At the SOGGA level, NaTlO2 (R3m) shows a unit-cell volume (hexagonal axes, 12 atoms) of 165.2 Å³. According to SevenNet-l3i5 (machine-learned potential), Ga4Al3InSb8 (R3m) has a unit-cell volume (hexagonal axes) of 1476 Å³ and a number of formula units Z of 3. According to r2SCAN, cubic perovskite lead zirconium oxide has a unit-cell volume (Z = 1) of 71.97 Å³. According to r2SCAN, NbNi2 (I4/mmm) has a unit-cell volume of 77.94 Å³ and a number of formula units Z of 2. According to r2SCAN+rVV10, KBa2Br5 (I4/mcm) has a unit-cell volume (32 atoms) of 1094 Å³. According to r2SCAN, Ga2AlN3 (Cmc21) has a unit-cell volume (24 atoms) of 265.0 Å³ and a volume per atom of 11.04 Å³. At the SG4 level, AuIn4P2 (C2/m) shows a unit-cell volume (Z = 2) of 323.0 Å³. According to r2SCAN, Hf2ZrO6 (P21/c) has a unit-cell volume of 418.3 Å³ and a number of formula units Z of 4. According to r2SCAN+rVV10, caesium calcium chloride (CsCaCl3) (I4/mcm) has a unit-cell volume (20 atoms) of 617.6 Å³. According to r2SCAN, Pd8AuTe2 (C2/m) has a unit-cell volume of 371.6 Å³ and a number of atoms in the cell of 22. According to PBEsol, LiRuY2 (Fm-3m) has a unit-cell volume (16 atoms) of 324.0 Å³. According to r2SCAN, Cd4HgSeTe4 (I-4) has a unit-cell volume of 678.3 Å³ and a number of atoms in the cell of 20. According to MS2, GaAlSbAs (R3m) has a unit-cell volume (hexagonal axes) of 308.4 Å³ and a number of formula units Z of 3. At the MACE-MPA-0 (machine-learned potential) level, LiAlO2 (I-42d) shows a unit-cell volume (Z = 4) of 168.6 Å³. At the LDA level, indium metal (In) (Pm-3m) shows a unit-cell volume (1 atom) of 26.47 Å³. According to r2SCAN+D4, HoTeI (Pmmn) has a unit-cell volume (Z = 2) of 229.1 Å³. At the PBEsol level, erlichmanite (osmium(IV) sulfide) shows a unit-cell volume (12 atoms) of 175.3 Å³. At the r2SCAN+rVV10 level, Na2Pt2In (P-3m1) shows a unit-cell volume (Z = 1) of 106.0 Å³. According to OFR2, PtGaGe (F-43m) has a unit-cell volume of 210.2 Å³ and a number of formula units Z of 4. At the MS0 level, Cd2Ge (Fm-3m) shows a unit-cell volume of 274.2 Å³, a number of atoms in the cell of 12 and a volume per atom of 22.85 Å³. At the r2SCAN level, Al5In3P3As2Sb3 (Pm) shows a unit-cell volume of 418.3 Å³ and a number of formula units Z of 1. According to SevenNet-l3i5 (machine-learned potential), CdInGaSe4 (I-4) has a unit-cell volume (Z = 2) of 399.9 Å³. At the r2SCAN level, LaRhAl4Si2 (I4mm) shows a unit-cell volume (Z = 2) of 292.3 Å³. At the PBE level, Ag9InGaBi (P3m1) shows a unit-cell volume of 231.7 Å³ and a number of formula units Z of 1. According to r2SCAN, Pt2Si3 (P63/mmc) has a unit-cell volume (10 atoms) of 159.0 Å³. At the r2SCAN level, Magnéli phase Ti8O15 shows a unit-cell volume of 483.5 Å³, a number of formula units Z of 2 and a volume per atom of 10.51 Å³. At the r2SCAN+D3(BJ)-ATM level, LaPdAu2 (R3m) shows a unit-cell volume (hexagonal axes, Z = 3) of 263.7 Å³. At the r2SCAN+rVV10 level, TiNi8InGa6 (P4/mmm) shows a unit-cell volume (Z = 1) of 197.8 Å³. At the r2SCAN+rVV10 level, Pt2InTe3 (P-3m1) shows a unit-cell volume (12 atoms) of 298.6 Å³. At the r2SCAN level, Ca3Nb2O8 (C2/m) shows a unit-cell volume of 378.8 Å³, a number of formula units Z of 2 and a volume per atom of 14.57 Å³. According to PBEsol, rubidium azide (RbN3) (P4/mmm) has a unit-cell volume (4 atoms) of 76.65 Å³. At the PET-OMAD-S (machine-learned potential) level, CaSn2Se3 (Immm) shows a unit-cell volume (Z = 2) of 315.6 Å³.